Calculated properties

Task: estimate the r2SCAN+D4 result for monoclinic CdP4 in P2_1/c.
Answer: volume of the unit cell (Z = 2) 203.7 Å³

Q: What does r2SCAN give for monoclinic NiPd3GeSb3 in Pm?
A: The volume of the unit cell is 151.0 Å³ and the number of formula units Z is 1.

Q: What does CHGNet 0.3.0 (machine-learned potential) give for orthorhombic WMoGeSi3 in Amm2?
A: The volume of the unit cell is 169.3 Å³ and the number of formula units Z is 2.

Q: What does HSE06 give for tetragonal LaBiO4 in I4_1/a?
A: The volume of the unit cell (Z = 4) is 357.4 Å³.

Task: estimate the SevenNet-0 (machine-learned potential) result for orthorhombic KVOS in Pmm2 (remark: doubtful: it relaxed to a cell whose proportions differ from the given one's by over 8%).
Answer: volume of the unit cell (Z = 1) 88.18 Å³

Task: estimate the r2SCAN+rVV10 result for trigonal Mn3InGaAs4 in P3m1.
Answer: volume of the unit cell (72 atoms) 1404 Å³

Q: What does r2SCAN give for monoclinic NiAu6In2 in C2/m?
A: The volume of the unit cell (Z = 2) is 314.6 Å³.

Q: What does r2SCAN give for SrW5Si3 in Imma?
A: The volume of the unit cell is 1289 Å³ and the number of atoms in the cell is 72.

Task: estimate the PBEsol result for tetragonal MgAl2GeN4 in I-42m.
Answer: volume of the unit cell 177.4 Å³, number of formula units Z 2 and volume per atom 11.09 Å³

Q: What does EAM (force field) give for AgNiAl in R3m (remark: doubtful: it relaxed to a cell whose proportions differ from the given one's by over 8%)?
A: The volume of the unit cell (hexagonal axes) is 135.7 Å³ and the number of atoms in the cell is 9.

Task: estimate the MACE-MPA-0 (machine-learned potential) result for ZrSiC2 in P3m1.
Answer: volume of the unit cell 109.1 Å³ and number of atoms in the cell 8

Task: estimate the r2SCAN result for hexagonal La2Ni2GeSi in P-6m2.
Answer: volume of the unit cell 125.6 Å³ and number of formula units Z 1